Simulation summary

Calculations on defect chalcopyrite mercury thiogallate with B3LYP yield a unit cell volume of 342.2 Å³, a number of atoms in the cell of 14 and a volume per atom of 24.44 Å³.

Calculations on RhAuSn2 [P-3m1] with PBE yield a unit cell volume of 85.16 Å³ and a number of atoms in the cell of 4.

With HSE06, we obtain for VWCo2Ge2 [Pmn21] a unit cell volume (Z = 2) of 152.6 Å³ and a volume per atom of 12.72 Å³.

Calculations on Bi2I4O13 [P212121] with BLYP yield a unit cell volume (76 atoms) of 1375 Å³ and a volume per atom of 18.09 Å³.

With HSE06, we obtain for SrMgAuSi2 [F222] a unit cell volume of 409.4 Å³, a number of formula units Z of 4 and a volume per atom of 20.47 Å³.

With PBEsol, we obtain for Au6Ge5 [C2/m] a unit cell volume of 420.7 Å³ and a number of formula units Z of 2.

With rev-vdW-DF2, we obtain for Sr2Pt2In [Immm] a unit cell volume (10 atoms) of 254.1 Å³.

Calculations on Hf2Ni [I4/mcm] with r²SCAN yield a unit cell volume (12 atoms) of 212.6 Å³.

Calculations on SrIr2Al3 [Cmcm] with r²SCAN yield a unit cell volume of 455.5 Å³ and a number of atoms in the cell of 24.

Calculations on IrSbTe4 [Pca21] with r²SCAN+rVV10 yield a unit cell volume of 1963 Å³ and a number of formula units Z of 12.

Calculations on YCuMg5 [P4/mmm] with HSE06 yield a unit cell volume (7 atoms) of 162.0 Å³.

With PBEsol, we obtain for SrSnN2 [I-42d] a unit cell volume (Z = 4) of 268.2 Å³.

With r²SCAN, we obtain for MgNi3O7 [R-3c] a unit cell volume (hexagonal axes) of 1365 Å³, a number of formula units Z of 12 and a volume per atom of 10.34 Å³.

With r²SCAN, we obtain for MoFe3Au3ZnSn [P4mm] a unit cell volume of 1161 Å³ and a number of formula units Z of 8.

Calculations on CaPdGa2 [Cmcm] with r²SCAN yield a unit cell volume of 302.9 Å³ and a number of atoms in the cell of 16.

With r²SCAN, we obtain for Ba3Nb5O15 [P4/mbm] a unit cell volume (Z = 2) of 637.1 Å³ and a volume per atom of 13.85 Å³.